Simulation summary

According to r2SCAN, PrAlO₃ (I4/mcm, no. 140) (remark: 4f moments left out) has a net moment per formula unit of 0.00 μB. At the r2SCAN level, La4Pd3O8 (I4/mmm) shows a net moment per formula unit of 0.00 μB.